DFT results

[r2SCAN shifted to the HSE06 gap + spin-orbit coupling] BaPb2BrF5 in P4/nmm: long-wavelength refractive index = 1.92, ε_∞ = 3.67, refractive index at 589 nm = 1.97, double refraction at long wavelengths = 0.044, birefringence at a wavelength of 589 nm = 0.057, Abbe's number = 22
[r2SCAN+rVV10 with HSE06 band edges] tellurite (O2Te), S substitutional on O, Wyck. 8c, x/a = 0.21, y/b = 0.08, z/c = 0.67 (remark: further charges may be stable): ZPL of the conduction-band-to-defect transition (initial charge state +2) = 2.13 eV, reorganization energy for electron capture by the q = +2 defect = 1.14 eV, average phonon energy for electron capture in charge state +2 = 46 meV, classical electron capture barrier for charge state +2 = 0.21 eV, emission maximum assuming radiative electron capture by a center of charge +2 = 0.99 eV, emission FWHM at 300 K for electron capture in charge state +2 = 0.64 eV
[Boltzmann equation in r2SCAN+rVV10] Ge3Te4 in R-3m: relative coherence contribution to the lattice thermal conductivity at 300 K (dispersion-corrected r2SCAN) = 8.85 %, mean relative phonon linewidth at 300 K (dispersion-corrected r2SCAN) = 2.6 %
[DFT-PBEsol] AuNi2Zn in I-4m2: electrical resistivity at 300 K = 7.4 μΩ cm